First-principles data

Q: What does r²SCAN give for TlNp(SO4)2 in C2/m?
A: The net magnetic moment is 0.33 μB per atom.

Q: What does r²SCAN+U give for Rb7Na4Ce4SnF24 in P1 (remark: the magnetic order is undecided)?
A: The net magnetic moment is 0.07 μB per atom.